{"formula": "SiP", "sg": "I4/m", "case": "temperature: 300, carriers: holes, doping: 19", "xc": "DFT-r2SCAN", "hole drift mobility along the second-best axis at T = 300 K from AMSET [cm2/V·s]": 519, "ratio of POP to total scattering rate for holes in the pristine crystal at T = 300 K [%]": 84, "hole POP scattering rate at 300 K (undoped crystal) [per ps]": 7.0, "μ_h (p = 10¹⁹ cm⁻³, 300 K, AMSET) [cm2/V·s]": 101, "AMSET-predicted p-type electrical conductivity at a carrier density of 10¹⁹ cm⁻³ and T = 300 K [S/cm]": 162, "AMSET best-axis power factor S²σ at optimal hole doping at 300 K [μW/(cm K²)]": 23.6}